Calculated properties

| formula | space group | case | functional | result |
|---|---|---|---|---|
| RuB | - | (11-20) film, about 7 Å thick, with Co for the outermost Ru | PBEsol+DMFT | electronic heat capacity coefficient γ 6.106 mJ/(mol K²) |
| Hf2ZrNi2 intermetallic | P4/mbm, No. 127 | - | r²SCAN | energy above hull 66 meV/atom; cohesive energy 5.88 eV/atom; states at Fermi level 0.88 per eV per atom; unenhanced Sommerfeld coefficient 10.40 mJ/(mol K²); density 10.83 g/cm³; formation energy with spin-orbit coupling -0.342 eV/atom |
| ZrNb3Sn2C2 (zirconium niobium tin carbide) | P3m1, No. 156 | - | r²SCAN | energy above hull 8 meV/atom; cohesive energy 6.42 eV/atom; states at Fermi level 0.51 per eV per atom; unenhanced Sommerfeld coefficient 9.52 mJ/(mol K²); density 8.01 g/cm³; formation energy with spin-orbit coupling -0.578 eV/atom |
| SrPdPtSn2 intermetallic | P4/nmm, No. 129 | - | r²SCAN | energy above hull 34 meV/atom; cohesive energy 4.40 eV/atom; states at Fermi level 0.43 per eV per atom; unenhanced Sommerfeld coefficient 5.05 mJ/(mol K²); density 8.95 g/cm³; formation energy with spin-orbit coupling -0.757 eV/atom |